At the r2SCAN level, ScIrGa (space group Pnma, No. 62) shows a volume of the unit cell of 203.3 Å³ and a number of formula units Z of 4.

According to PBE, ZrW2TiSi4 (space group Pmm2, No. 25) has a volume of the unit cell of 126.6 Å³ and a number of formula units Z of 1.